DFT results

formula & space group & case & functional & remark & result & observed \\
\hline
Ag$_{3}$(AsO$_{4}$)$_{2}$ & P$\bar{1}$ & - & DFT-r2SCAN & - & Drude plasma energy ħΩ_p 1.37 eV; root-mean-square Fermi velocity 2.54 ×10⁵ m/s; ρ$_{0λ}$ product 70.5 ×10⁻¹⁶ Ω m²; lowest Drude plasma frequency 0.61 eV; plasma frequency along the direction where it is highest 1.91 eV; resistivity–mean free path product along the best axis 40.0 ×10⁻¹⁶ Ω m² & - \\
diamond-cubic Ge & Fd-3m & N on Ge's site next to a vacancy of Ge & DFT-HSE06 & - & (0/-) charge transition level above the VBM 0.16 eV; (0/-) charge transition level below the CBM 0.59 eV; (-/2-) charge transition level above the VBM 0.42 eV; (-/2-) charge transition level below the CBM 0.33 eV; (2-/3-) charge transition level above the VBM 0.62 eV; (2-/3-) charge transition level below the CBM 0.13 eV & - \\
Rb6Au2OBr2 & C2/m & - & r2SCAN+rVV10 & - & formation energy -1.05 eV per atom & - \\
MgMo$_{4}$Ir$_{5}$ & P4/mmm & neutral Ir vacancy (V$_{Ir}$) (site 3 of 3), supercell of 40 atoms & DFT-r2SCAN & - & mean density of states in a window of roughly ±0.4 eV centred on E$_{F}$ 0.629 states/eV per atom & - \\
Zr$_{5}$Ru$_{6}$Sb & Immm & - & DFT-r2SCAN & - & volume-specific absorption cross-section σ$_{abs}$/V of a small sphere in H₂O (400–700 nm) 8.5 μm²/μm³; volume-specific absorption cross-section σ$_{abs}$/V of a small sphere in H₂O (700–1350 nm) 3.5 μm²/μm³ & - \\
PdAu2Zn6 & C2/m & - & DFT-r2SCAN & - & Drude plasma energy ħΩ_p 6.84 eV; root-mean-square Fermi velocity 11.6 ×10⁵ m/s; ρ$_{0λ}$ product 12.6 ×10⁻¹⁶ Ω m²; lowest Drude plasma frequency 5.76 eV; plasma frequency along the direction where it is highest 7.53 eV; resistivity–mean free path product along the best axis 10.5 ×10⁻¹⁶ Ω m² & - \\
CdZn3S2Se2 & Amm2 & - & DFT-HSE06 & - & theoretical VBM–CBM gap 2.27 eV & - \\
ScUF6 & Fm-3m & - & DFT-HSE06 & - & theoretical direct gap E$_{g}$^dir 2.53 eV & - \\
SrMg$_{3}$SiN$_{4}$ & I4$_{1}$/a & Co dopant on a Mg site (Co$_{Mg}$), 16f position, fractional coordinates 0.02, 0.41, 0.56, synthesis conditions most favouring the defect & r2SCAN with HSE06 band edges & - & formation energy ΔE$_{f}$ with the Fermi level at the center of the bandgap 1.33 eV & - \\
Mg3CdO4 & Pmn21 & - & DFT-r2SCAN & - & square root of the per-axis mean-square displacement (MSD) of Mg at 0 K 0.050 angstrom; square root of the per-axis mean-square displacement (MSD) of Cd at 0 K 0.039 angstrom; square root of the per-axis mean-square displacement (MSD) of O at 0 K 0.055 angstrom & - \\
β-GaSe & P6$_{3}$/mmc & (10$\bar{1}$0) in-plane biaxial strain of +2%, no out-of-plane cell relaxation & HSE06+D3 & - & theoretical VBM–CBM gap 1.84 eV & unstrained GaSe (hexagonal, P63/mmc): band gap 2.09 eV \\
PbBiAsO$_{5}$ & P$\bar{1}$ & - & HISS & - & theoretical VBM–CBM gap 4.92 eV & - \\
PtO$_{2}$N$_{2}$ & R$\bar{3}$m & F dopant on an O site (F$_{O}$), Δμ from equilibrium with the host's decomposition products & r2SCAN+rVV10 with HSE06 band edges & - & formation energy at the VBM for charge state +1 -0.33 eV; formation energy at the VBM for charge state 0 1.08 eV; formation energy at the VBM for charge state -1 3.69 eV & - \\
ordered Hg$_{0.25}$Cd$_{0.75}$Te & Pmm2 & - & DFT-HSE06 & - & theoretical VBM–CBM gap 1.07 eV & Hg0.25Cd0.75Te (alloy, F-43m): optical gap 1.15 eV (film, electrodeposited as x = 0.72, annealed at 300 C with Hg loss, optical absorption) \\
Zr$_{4}$FeCo$_{3}$ & I4/mmm & - & DFT-r2SCAN & - & product of resistivity and electron mean free path along the least favourable axis 13.3 ×10⁻¹⁶ Ω m²; charge-current spin polarization P$_{j}$ 47 % & - \\
MgVSiO$_{5}$ & Cc & - & r2SCAN+U & - & total magnetic moment per atom 0.12 μ_B/atom & - \\
Pt(001) on top of Al-terminated LiAlO$_{2}$(101) & - & - & r2SCAN+rVV10 & - & interfacial distance 1.75 angstrom & - \\
(110)-oriented heterosite FePO$_{4}$ surface & - & top layer O, then O, P, a half-occupied layer of O, Fe, a half-occupied layer of O, O, O and P & r2SCAN+U & - & μ$_{loc}$ (topmost Fe atoms) 3.78 μ_B & - \\
TiSn$_{7}$O$_{16}$ & Immm & neutral Sn vacancy (V$_{Sn}$), 4i site at (0, 0, 0.25), Sn-rich conditions & DFT-r2SCAN & - & total magnetic moment change ΔM 0.0 μ_B & - \\
C$_{4}$H$_{3}$NO$_{3}$ & P2$_{1}$/c & - & r2SCAN+rVV10 & - & elastic constant C$_{11}$ 23.1 GPa; elastic constant C$_{12}$ 20.8 GPa; elastic constant C$_{13}$ 10.1 GPa; elastic constant C$_{22}$ 27.7 GPa; elastic constant C$_{23}$ 14.2 GPa; elastic constant C$_{33}$ 45.2 GPa & - \\
Cs$_{6}$MgSc$_{4}$TiS$_{12}$ & P2/m & - & DFT-HSE06 & - & total magnetic moment per atom 0.00 μ_B/atom & - \\
NbPdSi & Pnma & - & DFT-r2SCAN & - & mean atoms-in-molecules (AIM) basin volume for Nb 14.4 Å3; mean atoms-in-molecules (AIM) basin volume for Pd 17.0 Å3; mean atoms-in-molecules (AIM) basin volume for Si 13.8 Å3 & - \\
BaBi$_{2}$B$_{4}$O$_{10}$ & P2$_{1}$/c & Ba vacancy (V$_{Ba}$) & r2SCAN with HSE06 band edges & further charges may be stable & (4+/2+) charge transition level above the VBM 0.17 eV; (4+/2+) charge transition level below the CBM 4.53 eV; (-/2-) charge transition level above the VBM 1.30 eV; (-/2-) charge transition level below the CBM 3.40 eV & - \\
NaCd$_{2}$InS$_{4}$ & Amm2 & - & MVS & - & strong-absorption onset (α = 10 μm⁻¹) 3.658 eV; reflectance at 589 nm 14.84 %; n(589 nm) 2.251; k at 589 nm 0.071; n(193 nm) 2.308; k at 193 nm 1.361 & - \\